Simulation summary

Q: What does r²SCAN give for Mg2SnGeP4 (space group I-4)?
A: The energy above hull (E_hull) is 7 meV/atom, the cohesive energy (E_coh) is 3.42 eV per atom, the crystal density is 3.21 g/cm^3 and the SOC-corrected formation energy is -0.403 eV per atom.

Q: What does r²SCAN+U give for MgCoCm2O6 (space group P2_1/c, #14) (remark: One compound that might be among its lowest competing phases, Co3Cm4O10 (structure by analogy, space group P2_1/c, with 68 atoms in its primitive cell), went uncalculated, so the energy above the hull may be too low)?
A: The energy above hull (E_hull) is 34 meV/atom.

Task: estimate the r²SCAN result for Tl3B3S10 (space group P-1, #2).
Answer: energy above hull (E_hull) 0.0 meV/atom, cohesive energy (E_coh) 3.83 eV per atom, crystal density 4.45 g/cm^3 and SOC-corrected formation energy -0.403 eV per atom

Task: estimate the r²SCAN+U result for K2CeInBr8 (space group P2/m, #10).
Answer: energy above hull (E_hull) 72 meV/atom and crystal density 3.62 g/cm^3

Q: What does r²SCAN+rVV10 give for C9H9N (space group P2_1/c, #14)?
A: The energy above hull (E_hull) is 242 meV/atom, the cohesive energy (E_coh) is 4.95 eV per atom and the crystal density is 1.23 g/cm^3.

Q: What does r²SCAN+rVV10 give for C12H8N2O4S (space group C2/c)?
A: The energy above hull (E_hull) is 470 meV/atom, the cohesive energy (E_coh) is 5.05 eV per atom and the crystal density is 1.67 g/cm^3.

Task: estimate the r²SCAN+rVV10 result for Na3CdSbSe4 (space group P2_1/c, #14).
Answer: energy above hull (E_hull) 0.0 meV/atom, cohesive energy (E_coh) 2.98 eV per atom, crystal density 4.46 g/cm^3 and SOC-corrected formation energy -0.942 eV per atom

Task: estimate the r²SCAN+rVV10 result for KBaPSe4 (space group Pnma, #62).
Answer: energy above hull (E_hull) 0.0 meV/atom, cohesive energy (E_coh) 3.71 eV per atom and crystal density 4.02 g/cm^3

Task: estimate the r²SCAN+rVV10 result for C10H13N3O (space group P-1).
Answer: energy above hull (E_hull) 176 meV/atom, cohesive energy (E_coh) 4.75 eV per atom and crystal density 1.38 g/cm^3

In the lab, CaSe (Fm-3m) shows a cohesive energy of 776 kJ/mol (heats of formation) and a density of 3.8 g/cm³.
Q: What does r²SCAN+rVV10 give for CaSe (calcium monoselenide) (space group P6_3/mmc, #194)?
A: The energy above hull (E_hull) is 79 meV/atom, the cohesive energy (E_coh) is 4.72 eV per atom and the crystal density is 3.78 g/cm^3.

Task: estimate the r²SCAN result for BaCa2F8 (space group C2/m, #12).
Answer: energy above hull (E_hull) 87 meV/atom, cohesive energy (E_coh) 4.58 eV per atom and crystal density 3.79 g/cm^3

Q: What does r²SCAN+rVV10 give for CsK2Au3Bi2 (space group R-3m, #166)?
A: The energy above hull (E_hull) is 0.0 meV/atom, the cohesive energy (E_coh) is 2.83 eV per atom, the crystal density is 7.94 g/cm^3 and the SOC-corrected formation energy is -0.406 eV per atom.

Q: What does r²SCAN give for Ag2CdO4 (space group I4_1/a, #88)?
A: The energy above hull (E_hull) is 0.0 meV/atom, the cohesive energy (E_coh) is 3.06 eV per atom and the crystal density is 7.52 g/cm^3.

Task: estimate the r²SCAN+rVV10 result for WNCl3 (space group P-1).
Answer: energy above hull (E_hull) 3 meV/atom, cohesive energy (E_coh) 4.39 eV per atom, crystal density 4.09 g/cm^3 and SOC-corrected formation energy -0.956 eV per atom

Task: estimate the r²SCAN result for AcBeGeH (space group P3m1, #156).
Answer: energy above hull (E_hull) 0.0 meV/atom, cohesive energy (E_coh) 4.07 eV per atom, crystal density 7.34 g/cm^3 and SOC-corrected formation energy -0.680 eV per atom

Q: What does r²SCAN+rVV10 give for Rb2PtSb2 (space group Cmcm, #63)?
A: The energy above hull (E_hull) is 0.0 meV/atom, the cohesive energy (E_coh) is 3.23 eV per atom, the crystal density is 5.80 g/cm^3 and the SOC-corrected formation energy is -0.537 eV per atom.

Task: estimate the r²SCAN result for SrAlO(BO3) (space group Pccn, #56).
Answer: energy above hull (E_hull) 70 meV/atom, cohesive energy (E_coh) 6.34 eV per atom and crystal density 3.42 g/cm^3

Q: What does r²SCAN give for Cu2ZnSiTeS3 (space group Cm, #8)?
A: The energy above hull (E_hull) is 50 meV/atom, the cohesive energy (E_coh) is 3.65 eV per atom, the crystal density is 4.65 g/cm^3 and the SOC-corrected formation energy is -0.518 eV per atom.

Task: estimate the r²SCAN result for Ba3ZnSb2O9 (space group P6_3/mmc, #194).
Answer: energy above hull (E_hull) 0.0 meV/atom, cohesive energy (E_coh) 4.87 eV per atom, crystal density 6.65 g/cm^3 and SOC-corrected formation energy -2.317 eV per atom

As measured, ZnAl2O4 (Fd-3m) has a density of 4.62 g/cm³ (gahnite, 298 K, specific gravity).
Q: What does r²SCAN give for zinc aluminate spinel?
A: The energy above hull (E_hull) is 0.0 meV/atom, the cohesive energy (E_coh) is 5.76 eV per atom and the crystal density is 4.62 g/cm^3.

Task: estimate the r²SCAN+rVV10 result for Ca8As5Br (space group I-4, #82).
Answer: energy above hull (E_hull) 0.0 meV/atom, cohesive energy (E_coh) 3.98 eV per atom and crystal density 3.62 g/cm^3

Task: estimate the r²SCAN+rVV10 result for Ca2AlO3Br (space group P4/nmm, #129).
Answer: energy above hull (E_hull) 0.0 meV/atom, cohesive energy (E_coh) 5.74 eV per atom and crystal density 3.84 g/cm^3

Task: estimate the r²SCAN+U+rVV10 result for Rb4MnBr7 (space group C2/m, #12).
Answer: energy above hull (E_hull) 51 meV/atom and crystal density 3.68 g/cm^3

Q: What does r²SCAN+U give for Na2MnF4 (space group Pbam)?
A: The energy above hull (E_hull) is 0.0 meV/atom and the crystal density is 3.33 g/cm^3.

Task: estimate the r²SCAN result for Sr5V3O13 (space group P63/m).
Answer: energy above hull (E_hull) 20 meV/atom, cohesive energy (E_coh) 5.89 eV per atom and crystal density 4.07 g/cm^3

Task: estimate the r²SCAN+rVV10 result for BaPbOS (space group Pca2_1, #29).
Answer: energy above hull (E_hull) 73 meV/atom, cohesive energy (E_coh) 4.61 eV per atom, crystal density 6.19 g/cm^3 and SOC-corrected formation energy -1.753 eV per atom

Q: What does r²SCAN+U give for SrMoF6 (space group P-1)?
A: The energy above hull (E_hull) is 0.0 meV/atom and the crystal density is 4.71 g/cm^3.

Q: What does r²SCAN give for Na3Li2IO6 (space group C2/m, #12)?
A: The energy above hull (E_hull) is 13 meV/atom, the cohesive energy (E_coh) is 3.59 eV per atom, the crystal density is 3.64 g/cm^3 and the SOC-corrected formation energy is -1.530 eV per atom.

Q: What does r²SCAN give for RbZn4Sb3O12 (space group R3, #146)?
A: The energy above hull (E_hull) is 0.0 meV/atom, the cohesive energy (E_coh) is 4.09 eV per atom, the crystal density is 5.94 g/cm^3 and the SOC-corrected formation energy is -1.667 eV per atom.

As measured, Mg3(PO4)2 (P21/c) has a density of 2.74 g/cm³ (monoclinic).
Task: estimate the r²SCAN result for sarcopside-type magnesium orthophosphate.
Answer: energy above hull (E_hull) 53 meV/atom, cohesive energy (E_coh) 5.47 eV per atom and crystal density 3.16 g/cm^3

Q: What does r²SCAN give for CsP3O8 (space group P-3, #147)?
A: The energy above hull (E_hull) is 10 meV/atom, the cohesive energy (E_coh) is 5.05 eV per atom and the crystal density is 3.53 g/cm^3.

Q: What does r²SCAN+U give for TlFeO3 (space group Pnma, #62)?
A: The energy above hull (E_hull) is 30 meV/atom, the crystal density is 8.94 g/cm^3 and the SOC-corrected formation energy is -1.237 eV per atom.